Simulation summary

Ca3SiO (Imma) by HSE06 + spin-orbit coupling → S_undoped(300 K) with DOS scattering -152 uV/K, S_undoped(600 K) with DOS scattering -93 uV/K, S_undoped(900 K) with DOS scattering -58 uV/K
C18H15N5O (P-1) by r2SCAN+rVV10 → C 2p electron count per atom (filled states) 2.7, occupied C 2p band center relative to the valence band maximum -5.24 eV, H 1s electron count per atom (filled states) 0.6, occupied H 1s band center relative to the valence band maximum -6.32 eV, O 2p electron count per atom (filled states) 5.1, occupied O 2p band center relative to the valence band maximum -3.68 eV
Y2Au2Al3 (C2/m) by r2SCAN → 4d-projected local density of states at the Fermi level per eV per yttrium atom 0.50, 5d-projected local density of states at the Fermi level per eV per gold atom 0.065, 3p-projected local density of states at the Fermi level per eV per aluminum atom 0.24
LaAlC (Cmcm) by r2SCAN → ΔEf -0.36 eV atom⁻¹
SiTeS (P21/c) by G0W0 from r2SCAN → calculated Eg^QP (G₀W₀) 3.28 eV
BeGeN2 (Pna21), (320) facet by r2SCAN+rVV10 (remark: may be polar) → surface formation energy 2.60 J m-2
InPTe4 (P-42c) by r2SCAN+rVV10 → conduction-band density-of-states effective mass 0.50 m_0, effective density of states in the conduction band at 300 K 9e+18 per cm³, gap to the next-higher conduction band 1.35 eV, valence-band hole effective mass 1.3 m_0, density of states effective mass of holes 2.8 m_0, NV (300 K) 1.2e+20 per cm³
MgZrN2 (I41/amd) by r2SCAN → largest principal value of the r2SCAN BTE lattice thermal conductivity tensor at 300 K 13.02 W/(m·K)
SiAs2 (C2/m) by r2SCAN+rVV10 → mean Bader effective charge QB of Si 1.03 e, mean Bader effective charge QB of As -0.51 e
Cd3ZnSSe3 (P3m1), +1.5% uniaxial strain along [1-100] by PBE0-1/3 → calculated electronic band gap 2.76 eV
WMo14Cr (P4/mmm) by r2SCAN → magnetic moment at the W site 0.09 μ_B, magnetic moment at the Cr site 1.23 μ_B
CaFe2AsP (I4mm) by r2SCAN → compression modulus 61 GPa
V4CrFe (P4/mmm) by r2SCAN → imaginary part of the interband dielectric function at 0.5 eV 66, imaginary part of the interband dielectric function at 0.75 eV 62, imaginary part of the interband dielectric function at 1 eV 50, imaginary part of the interband dielectric function at 1.25 eV 39, imaginary part of the interband dielectric function at 1.5 eV 30, imaginary part of the interband dielectric function at 2 eV 26
LiInMo3O8 (P3m1), O vacancy, site 3d at 0.16 0.84 0.78, in the growth that favours it most by r2SCAN with HSE06 band edges → formation energy ΔEf with the Fermi level at the center of the bandgap 2.06 eV
K3La2AcSe6 (C2/m) by r2SCAN+rVV10 shifted to the HSE06 gap → refractive index along c* at a wavelength of 589 nm 2.25, index of refraction along b at a wavelength of 589 nm 2.41, na(589 nm) 2.41
ScTiCu4ZnAl (P4/mmm) by PBEsol → cell volume per atom 13.6 Å^3/atom
Cs2NaTlI4 (P2/m) by r2SCAN+rVV10 → conduction-band effective mass 0.60 m_0
Mg3Pd (Cmcm) by r2SCAN → electronic density of states at the Fermi level N(EF) 0.35 per eV per atom
C5H10N10O2 (P-1) by r2SCAN+rVV10 shifted to the HSE06 gap → refractive index at 589 nm for light polarized at 23° to a 1.51, refractive index at 589 nm in a direction 27° from the b axis 1.78, 589 nm refractive index for polarization 12° off the c-axis 1.91
KSnAs (P63mc) by r2SCAN + spin-orbit coupling (remark: The undoped crystal's own electrons and holes change the coefficient by 10 μV/K or more up to 10¹⁸ per cm³ at 900 K, and the second set's often at heavier doping and lower temperature too. Those values hang on the gap, and on giving electrons and holes the same relaxation time. r2SCAN usually makes a gap too narrow. HSE06 gives these bands a gap of 0.87 eV) → intrinsic a-axis thermopower at 600 K -628 uV/K, intrinsic a-axis thermopower at 900 K -494 uV/K, thermoelectric power of the undoped crystal parallel to the c axis at 600 K 229 uV/K, thermoelectric power of the undoped crystal parallel to the c axis at 900 K 233 uV/K
LaAu2GaAl (P4/nmm) by r2SCAN → cell volume per atom 20.8 Å^3/atom
SrAg2RuF8 (P2/m) by r2SCAN (remark: without LO-TO splitting) → maximum zone-center phonon frequency (no LO-TO splitting) 580 cm^-1
Ga4Al5BiSb6As2 (P1), (02-3) facet by r2SCAN → surface formation energy 0.61 J m-2
ordered SnTe0.25S0.75 (Pm) by r2SCAN+rVV10 → distance to the convex hull 32 meV/atom, energy of cohesion 3.63 eV atom⁻¹, density 5.42 g/cm3, heat of formation with spin-orbit effects included -0.420 eV atom⁻¹